DFT results

With PET-OMat-S+D3(BJ) (machine-learned potential), we obtain for tetragonal BiGa₂Sb in #122 a unit cell volume (16 atoms) of 487.4 Å³. With vdW-DF-cx, we obtain for 2H-WSe2 in P63/mmc a unit cell volume (Z = 2) of 121.1 Å³ and a volume per atom of 20.18 Å³. With DFT-r2SCAN, we obtain for LiF in P63/mmc a unit cell volume of 63.68 Å³ and a number of atoms in the cell of 8. Calculations on hexagonal Ni₂Sc₆Si in #189 with DFT-r2SCAN yield a unit cell volume of 174.3 Å³ and a number of atoms in the cell of 9.